Calculated properties

compound	space group	functional	direct-transition absorption onset at α = 1 × 10⁴ cm⁻¹ [eV]	computed energy difference ΔE (absorption onset minus band gap) [eV]	direct-transition absorption onset at α = 10 × 10⁴ cm⁻¹ [eV]	direct optical absorption coefficient α at λ = 589 nm [per μm]	limiting efficiency of a 0.5-micrometre-thick solar cell based on the direct absorption spectrum [%]
Rb2GeCl5F	I4mm, #107	r2SCAN+rVV10 shifted to the HSE06 gap	4.34	0.58	4.97	0.00	0.0
Rb3TlBe2F8	P-3m1	r2SCAN shifted to the HSE06 gap	6.31	0.03	6.32	0.00	0.0
B2F4 (diboron tetrafluoride)	P21/c, #14	r2SCAN+rVV10 shifted to the HSE06 gap	6.67	0.15	6.87	0.00	0.0
TlAcUO6	P-31c, #163	r2SCAN shifted to the HSE06 gap	3.69	0.15	4.42	0.00	0.5
CoFe3Cr2(PO4)6	R3, #146	r2SCAN+U shifted to the HSE06 gap	3.00	0.00	3.09	0.00	4.6
MnTaO4	C2/m, #12	r2SCAN+U shifted to the HSE06 gap	3.33	0.48	3.37	0.00	1.6
RbNaS	P4/nmm	r2SCAN+rVV10 shifted to the HSE06 gap	3.57	0.10	4.49	0.00	0.9
RbSn2BrCl4	I4/mcm, #140	r2SCAN+rVV10 shifted to the HSE06 gap	3.45	0.08	3.65	0.00	1.4
Ag3PaF8	I4/mmm, #139	r2SCAN shifted to the HSE06 gap	4.14	0.04	4.19	0.00	0.0
Ag2HgCdF8	F222, #22	r2SCAN shifted to the HSE06 gap	3.23	0.44	3.41	0.00	2.4
SnAs2O4	P21/c	r2SCAN shifted to the HSE06 gap	3.54	0.08	4.23	0.00	1.1